Calculated properties

compound  space group  method  result
As2 Ga6 In1 N5  R3m, #160  DFT (PBEsol)  volume of the unit cell (hexagonal axes) 617.8 Å³; number of atoms in the cell 42
Al1 C2 Nb3  P63/mmc, #194  PET-OMat-S (machine-learned potential)  volume of the unit cell 164.5 Å³; number of formula units Z 2
Co1 Cr3 Nb1 Ta1  P2/m, #10  SevenNet-l3i5 (machine-learned potential)  volume of the unit cell 163.7 Å³; number of formula units Z 2; volume per atom 13.64 Å³
Pt1 Si4 Ta3  Pm, #6  DFT (PBEsol)  volume of the unit cell 120.6 Å³; number of atoms in the cell 8
Al1 Cr2 Mn1  Immm, #71  DFT (r2SCAN)  volume of the unit cell 111.4 Å³; number of formula units Z 2; volume per atom 13.92 Å³
Al1 Ga1 Ge1 Mg1  R3m, #160  DFT (r2SCAN)  volume of the unit cell (hexagonal axes) 245.9 Å³; number of atoms in the cell 12
Ag1 Cd1 Na1 S2  P3m1, #156  DFT (PBEsol)  volume of the unit cell 106.2 Å³; number of formula units Z 1
MnFe3PdNi5  Pmm2  DFT (PBEsol)  volume of the unit cell 112.6 Å³; number of atoms in the cell 10
Mo1 O6 Si2  C2/m, #12  r2SCAN+rVV10  volume of the unit cell 440.6 Å³; number of atoms in the cell 36
F2 Hf1 N2 O6  P-3m1, #164  rVV10  volume of the unit cell 130.1 Å³; number of formula units Z 1
Hf1 N3 Nb1 Zr1  Imm2, #44  PET-MAD-S 1.6 (machine-learned potential)  volume of the unit cell (Z = 2) 138.7 Å³
Pt3In2  P63/mmc  DFT (r2SCAN)  volume of the unit cell 378.5 Å³; number of atoms in the cell 20; volume per atom 18.93 Å³
Ag1 Hf1 In1  P63/mmc, #194  DFT (PBEsol)  volume of the unit cell 117.2 Å³; number of formula units Z 2
Ga1 O6 Sr2 Ta1  I4/m, #87  DFT (PBEsol)  volume of the unit cell (Z = 2) 243.5 Å³
Ca1 Mg1 O1 S1  Pmmm, #47  DFT (PBE)  volume of the unit cell (4 atoms) 75.92 Å³
Be1 Ca1 O2  P3121, #152  DFT (r2SCAN)  volume of the unit cell 125.8 Å³; number of atoms in the cell 12